Simulation summary

KCdAs (space group P4/nmm, No. 129) by r²SCAN+rVV10 -> number of 3p electrons per potassium atom in filled states 6.0, barycentre of the filled part of the K 3p band referenced to the valence band edge Ev -14.74 eV, number of 4d electrons per cadmium atom in filled states 10, barycentre of the filled part of the Cd 4d band referenced to the valence band edge Ev -8.79 eV, number of 4s electrons per arsenic atom in filled states 1.8, barycentre of the filled part of the As 4s band referenced to the valence band edge Ev -10.25 eV
BiP (bismuth phosphide) (space group C2/m, No. 12) by r²SCAN+rVV10 -> formation energy from the elements 0.08 eV atom⁻¹
Sr8MnFe7O24 (space group Pm-3m, No. 221) by HSE06 -> largest absolute integrated magnetization in any Fe atomic sphere 3.63 Bohr magnetons, largest absolute integrated magnetization in any Mn atomic sphere 2.87 Bohr magnetons
Ti5P2Te4 (space group R-3m, No. 166) by r²SCAN+rVV10 -> interband ε2 at 3 eV 13, interband ε2 at 5 eV 8.9
CsRb2Ge2Cl7 (space group C2/m, No. 12) by HSE06 -> calculated min. direct gap 2.39 eV, calculated band gap with SOC 2.34 eV
Ta2O5 (tantala) (space group Pmmn, No. 59), +1.5% uniaxial strain along [010] by PBEsol -> lowest zone-centre optic mode frequency (negative when imaginary) 21.07 cm⁻¹, orientation-averaged phonon thermal conductivity at room temperature 11.40 W/m·K, lattice thermal conductivity (κxx + κyy + κzz)/3 at room temperature with one isotope per element 11.41 W/m·K; vs measured: Ta2O5 (phase not stated): thermal conductivity = 0.12 W/(m K) (cross-plane, 0.5-2.0 um sputtered film on silicon)
SrAgCoF6 (space group P4_2nm, No. 102) by r²SCAN+U -> Vzz(Co) 19.8 ×10²¹ V/m², Co quadrupolar asymmetry parameter ηQ 0.08, modulus of the cobalt nuclear quadrupole coupling e²Qq/h 201 MHz, highest zero-field quadrupole resonance frequency of the Co nuclei 43.0 MHz
Cs2KMnF6 (space group I4/mmm) by r²SCAN+U -> maximum phonon frequency 592 cm⁻¹, highest LO phonon frequency at Γ 592 cm⁻¹, average phonon frequency ⟨ω⟩ 200 cm⁻¹, θD (from mean phonon frequency) 385 K, largest frequency gap in the phonon band structure 122 cm⁻¹, vibrational energy at 0 K 37.3 meV atom⁻¹
antiperovskite Co3InN by PET-OMat-S (machine-learned potential) -> lowest zone-centre optic mode frequency (negative when imaginary) 160.4 cm⁻¹
Mn3Co (space group Immm, No. 71) by r2SCAN -> d ln μ/d ln V of the magnetic moment μ 0.67, bulk modulus B 113 GPa
Sn2AlNbO6 (space group Pmm2, No. 25) by r2SCAN (remark: doubtful) -> hole effective mass mh* harmonically averaged over directions 0.487 m0
Y2Ni3RuP4 (space group P-4m2, No. 115) by r2SCAN -> electronic DOS at the Fermi energy 0.22 per eV per atom
ordered CuIn0.5Al0.5S2 (space group I-4, No. 82), interstitial hydrogen (H_i), in the growth that favours it most by r²SCAN with HSE06 band edges -> formation energy with the Fermi level at midgap 1.76 eV
Sc2CrH6 (1 1 1) surface (space group Fm-3m, No. 225), 3.7 Å film by HSE06+BSE -> electron–hole binding energy of the lowest direct excitonic state 0.797 eV, lowest bright exciton energy 0.813 eV
Sr2InGaO5 (space group Cmc21), at 600 K by r2SCAN -> median group velocity vg of the heat carriers in the most thermally resistive direction 1.8 km s⁻¹, median lifetime of the phonons responsible for heat conduction along the hardest heat-flow direction 4.1 ps
melilite-type Y2Be2SiO7 by r2SCAN -> Vzz(Y) -12.3 ×10²¹ V/m², Y quadrupolar asymmetry parameter ηQ 0.16, Vzz(Be) -0.44 ×10²¹ V/m², Be quadrupolar asymmetry parameter ηQ 0.61, modulus of the beryllium nuclear quadrupole coupling e²Qq/h 0.559 MHz, highest zero-field quadrupole resonance frequency of the Be nuclei 0.296 MHz
Ba7Ta3O15 (space group P1, No. 1) by r2SCAN -> NN Ta–O separation 1.86 Å, NN Ba–O separation 2.55 Å
CsK2MnCl8 (space group P2/m, No. 10) by r²SCAN+U+rVV10 -> calculated bandgap 0.00 eV
monolayer BiOCl on Ag(100) by r²SCAN+rVV10 with HSE06 band edges (remark: this method failed a lab check: a barrier's change between two contacts, against spectra) -> Schottky barrier Φp 3.892 eV
AgMgGaTe3 (space group Cm, No. 8) by r²SCAN with spin–orbit coupling (remark: The undoped crystal's own electrons and holes change the coefficient by 10 μV/K or more up to 10¹⁸ per cm³ at 600 K and up to 10¹⁹ at 900 K, and the second set's often at heavier doping and lower temperature too. Those values, of which some even have their sign reversed, hang on the gap, and on giving electrons and holes the same relaxation time. r2SCAN usually makes a gap too narrow. HSE06 gives these bands a gap of 0.97 eV) -> undoped σ/τ along the least conducting axis at room temperature 1.1e-05 ×10¹⁸ per Ω m s, undoped σ/τ along the least conducting axis at 600 K 0.0084 ×10¹⁸ per Ω m s, undoped σ/τ along the least conducting axis at 900 K 0.086 ×10¹⁸ per Ω m s
Ru2Si on a Si(110) substrate, with Ir segregation by r2SCAN -> γ_int -0.61 J m⁻²
LaYIn4 (space group F-43m, No. 216) by r2SCAN -> reflectance trough wavelength 460 nm, reflectivity at the bottom of the spectral dip 50 %
Pt2CuGe (space group Cmcm) by r2SCAN -> cell volume per atom 15.2 A^3/atom
Rb3K2IrO6 (space group C2/m, No. 12) by r2SCAN -> Ir spin moment magnitude (with SOC) 0.71 Bohr magnetons, total spin magnetization with SOC 1.87 μB per formula unit